* MnNi15Al4 (P4/mmm): r²SCAN m(Mn) 3.55 μB
* IrSc2Y (#63): r²SCAN m(Y) 0.10 μB, m(Sc) 0.14 μB
* NpCo2Rb2S4 (#12): r²SCAN m(Co) 2.08 μB, m(Np) -3.44 μB
* HfCoNaS3 (#11): r²SCAN m(Co) 1.89 μB, m(Hf) -0.03 μB
* SrCuCrSe3 (Cmcm): r²SCAN m(Cu) -0.03 μB, m(Cr) 3.09 μB
* ordered Zr0.5Ti0.5Co (#63): r²SCAN m(Zr) -0.18 μB, m(Ti) -0.30 μB, m(Co) 1.46 μB
* elpasolite ULiCs2Cl6: r²SCAN+U m(U) 2.71 μB
* Cr2CuSrO8 (#2): r²SCAN+U m(Cu) 0.72 μB
* Ba3Ag4Ga2 (C2/m): r²SCAN m(Ga) 0.11 μB
* Pd8RhV2 (#12): r²SCAN m(V) 1.56 μB, m(Rh) -0.59 μB
* GaCoHf4 (#97): r²SCAN m(Hf) -0.06 μB, m(Co) 1.03 μB
* Ga3CoZr2 (#194): r²SCAN m(Zr) 0.44 μB, m(Co) 1.39 μB, m(Ga) -0.04 μB
* Rb2NpCl2F4 (C2/m): r²SCAN+rVV10 m(Np) 2.54 μB
* Sn2IrNiCa2 (#72): r²SCAN m(Ni) 0.29 μB, m(Ir) 0.10 μB
* Rb2KWF6 (Fm-3m): r²SCAN+U m(W) 1.49 μB, m(F) 0.04 μB
* NpGa2TlBr6 (#14): r²SCAN+U m(Np) 3.78 μB
* CoCrTeO6 (P-31c): r²SCAN+U m(Co) 2.70 μB, m(Cr) -1.91 μB, m(O) 0.08 μB
* Zr4AmCe3O14 (#166): r²SCAN+U m(Ce) 0.93 μB, m(Am) 5.44 μB
* ZnNi5 (#59): r²SCAN m(Zn) -0.03 μB
* Ni9CrZr2 (#123): r²SCAN m(Cr) 2.68 μB
* Fe7Ti (#229): r²SCAN m(Ti) -1.11 μB
* Rh2NpGe2 (#139): r²SCAN m(Np) 3.82 μB, m(Rh) 0.05 μB
* PuMnCeO6 (#102): r²SCAN+U m(Ce) 0.07 μB, m(Mn) 3.38 μB, m(Pu) 2.81 μB
* ZnPt3Ni4 (#51): r²SCAN m(Zn) -0.04 μB